Crystal	Space group	System	Functional	Result
MnFeIr2Co2In2	P-4m2	ordered, space group P-4m2, 67% unlike pairs	PBEsol+DMFT	largest long-lived d-shell local moment in the paramagnetic state 3.792 μ_B; maximum short-time (τ = 0) d-shell moment 3.921 μ_B
Ru2CoNi2Al3	R3m	under uniaxial strain of +3% in the [1-100] direction	PBEsol+DMFT	largest long-lived d-shell local moment in the paramagnetic state 1.681 μ_B; maximum short-time (τ = 0) d-shell moment 1.924 μ_B
Zr4Cr3C2N5	R3m	-	PBEsol+DMFT	largest long-lived d-shell local moment in the paramagnetic state 2.615 μ_B; maximum short-time (τ = 0) d-shell moment 2.958 μ_B
HfNi4S4	I-42m	+1% biaxial strain in the (110) plane, other dimensions held	PBEsol+DMFT	largest long-lived d-shell local moment in the paramagnetic state 0.666 μ_B; maximum short-time (τ = 0) d-shell moment 1.060 μ_B; quasiparticle mass enhancement 1/Z 4.216
A15 Mo3Al	Pm-3n	-	PBEsol+DMFT	largest long-lived d-shell local moment in the paramagnetic state 0.048 μ_B; maximum short-time (τ = 0) d-shell moment 1.756 μ_B; quasiparticle mass enhancement 1/Z 1.101
Ni2Ge	P63/mmc	Pt substituting for Ni (14-fold site), 1 in 24	PBEsol+DMFT	largest long-lived d-shell local moment in the paramagnetic state 0.110 μ_B; maximum short-time (τ = 0) d-shell moment 1.002 μ_B
hcp Co	P63/mmc	-0.8% uniaxial strain along [1-100]	PBEsol+DMFT	largest long-lived d-shell local moment in the paramagnetic state 0.614 μ_B; maximum short-time (τ = 0) d-shell moment 1.575 μ_B; quasiparticle mass enhancement 1/Z 1.964
Hf6MnVN2	Amm2	-	PBEsol+DMFT	largest long-lived d-shell local moment in the paramagnetic state 2.817 μ_B; maximum short-time (τ = 0) d-shell moment 3.168 μ_B
half-Heusler ZrCoSb	-	-	PBEsol+DMFT	largest long-lived d-shell local moment in the paramagnetic state 0.045 μ_B; maximum short-time (τ = 0) d-shell moment 1.353 μ_B
Cd2MnCl6	P-31m	-	PBEsol+DMFT	largest long-lived d-shell local moment in the paramagnetic state 4.872 μ_B; maximum short-time (τ = 0) d-shell moment 4.885 μ_B
ZrRuC	P-62m	-	PBEsol+DMFT	largest long-lived d-shell local moment in the paramagnetic state 0.121 μ_B; maximum short-time (τ = 0) d-shell moment 1.515 μ_B; quasiparticle mass enhancement 1/Z 1.099
CrGa12	Im-3	-	PBEsol+DMFT	largest long-lived d-shell local moment in the paramagnetic state 0.656 μ_B; maximum short-time (τ = 0) d-shell moment 2.182 μ_B; quasiparticle mass enhancement 1/Z 1.196
BaVSbO6	P312	keeping the BaTaSbO6 lattice	PBEsol+DMFT	largest long-lived d-shell local moment in the paramagnetic state 0.000 μ_B; maximum short-time (τ = 0) d-shell moment 1.433 μ_B
ZrV2O4	Imma	-	PBEsol+DMFT	largest long-lived d-shell local moment in the paramagnetic state 2.823 μ_B; maximum short-time (τ = 0) d-shell moment 2.928 μ_B
NiPt5Cu4Ga2	C2/m	-	PBEsol+DMFT	largest long-lived d-shell local moment in the paramagnetic state 0.180 μ_B; maximum short-time (τ = 0) d-shell moment 0.997 μ_B; quasiparticle mass enhancement 1/Z 1.178
Nd3FeSn	Pm-3m	keeping the Sc3FeSn lattice	PBEsol+DMFT	largest long-lived d-shell local moment in the paramagnetic state 0.111 μ_B; maximum short-time (τ = 0) d-shell moment 1.579 μ_B; quasiparticle mass enhancement 1/Z 1.067